| Compound | Space group | System | Functional | Result |
|---|---|---|---|---|
| O3W | Pbcn | point defect Sb_W | r2SCAN with HSE06 band edges | zero-phonon line for electron capture in charge state 0 2.07 eV; structural relaxation energy after a defect of charge 0 captures an electron 1.19 eV; average phonon energy for electron capture in charge state 0 54 meV; lower bound on the Huang–Rhys factor S for electron capture in charge state 0 22.2; classical activation energy for non-radiative electron capture by a centre of charge 0 0.16 eV; emission peak energy for radiative electron capture in charge state 0 0.87 eV |
| Ba2Se3Zn | Pnma | (100) face, terminated by Ba over Se, half a plane of Ba, Se, Zn and Se, from the bulk band edges | r2SCAN+rVV10 | VBM depth below vacuum 3.1 eV |
| FeNbSb | F-43m | holes | HSE06 + SOC | Seebeck coefficient at 300 K and a carrier concentration of 1e+18 cm⁻³ 657 μV K⁻¹; Seebeck coefficient at 300 K and a carrier concentration of 1e+19 cm⁻³ 460 μV K⁻¹; Seebeck coefficient at 300 K and a carrier concentration of 1e+20 cm⁻³ 266 μV K⁻¹; Seebeck coefficient at 300 K and a carrier concentration of 1e+21 cm⁻³ 101 μV K⁻¹ |
| Ba3CaO6Pd | R-3c | (11-20) face, terminated by 2 Ba over 2 O, from the bulk band edges | DFT (r2SCAN) | VBM depth below vacuum 3.3 eV |
| Hf2VIn | P4/mmm | +0.5% biaxial strain in the (001) plane | r2SCAN+rVV10 | V/N 20 A^3/atom |
| monoclinic AgCNS | - | - | hybrid DFT (HSE06) | theoretical minimum direct band gap 3.822 eV |
| AgAu3In5 | I-4m2 | (100) face, thickness t = 9.2 Å | PET-OMat-S (machine-learned potential) | surface energy σ 0.5 J/m^2 |
| Ba2O8Si3 | P21 | point defect Al_Si, Wyck. 2a, frac. coords. 0.47 0.53 0.81 | r2SCAN with HSE06 band edges | FWHM at 300 K of the luminescence from electron capture by a centre of charge 0 0.65 eV |